First-principles data

crystal  symmetry  case  theory  result
triclinic ordered CuIn$_{0.5}$Al$_{0.5}$Se$_{1.5}$S$_{0.5}$  P1  -  AMSET without the carriers' screening of phonons (r2SCAN's bands fitted to HSE06's, with spin-orbit coupling)  mobility of holes at 600 K by AMSET 16 cm²/(V s); peak power factor with holes at 600 K by AMSET 21.4 μW/(cm K²); Seebeck coefficient with 10¹⁹ holes per cm³ at 600 K by AMSET 472 μV/K; peak figure of merit with holes at 600 K for an assumed lattice 0.77; mobility of holes at 600 K by AMSET along the second-best axis 15 cm²/(V s); rate at which polar phonons scatter holes in the pure crystal at 600 K 105.6 per ps
tetragonal NaPb$_4$LaSe$_6$  I4$_1$/amd  temperature: 600, bands: hse06, carriers: holes, doping: 19  AMSET without the carriers' screening of phonons (r2SCAN's bands fitted to HSE06's, with spin-orbit coupling)  mobility of holes at 600 K by AMSET 34 cm²/(V s); mobility of holes at 600 K by AMSET along the second-best axis 51 cm²/(V s); share of polar phonons in the pure crystal's scattering of holes at 600 K 98 %; rate at which polar phonons scatter holes in the pure crystal at 600 K 144.4 per ps; mobility with 10¹⁹ holes per cm³ at 600 K by AMSET 32 cm²/(V s); conductivity with 10¹⁹ holes per cm³ at 600 K by AMSET 51 S/cm
orthorhombic KBaPSe$_4$  Pnma  -  AMSET without the carriers' screening of phonons (r2SCAN's bands fitted to HSE06's, with spin-orbit coupling)  mobility of holes at 600 K by AMSET 2 cm²/(V s); peak power factor with holes at 600 K by AMSET 2.9 μW/(cm K²); Seebeck coefficient with 10¹⁹ holes per cm³ at 600 K by AMSET 452 μV/K; peak figure of merit with holes at 600 K for an assumed lattice 0.16; mobility of holes at 600 K by AMSET along the second-best axis 1 cm²/(V s); rate at which polar phonons scatter holes in the pure crystal at 600 K 700.4 per ps
wurtzite LiI  -  -  AMSET without the carriers' screening of phonons (r2SCAN's bands fitted to HSE06's, with spin-orbit coupling)  mobility of holes at 600 K by AMSET 3 cm²/(V s); peak power factor with holes at 600 K by AMSET 4.5 μW/(cm K²); Seebeck coefficient with 10¹⁹ holes per cm³ at 600 K by AMSET 478 μV/K; peak figure of merit with holes at 600 K for an assumed lattice 0.23; mobility of holes at 600 K by AMSET along the second-best axis 3 cm²/(V s); rate at which polar phonons scatter holes in the pure crystal at 600 K 345.2 per ps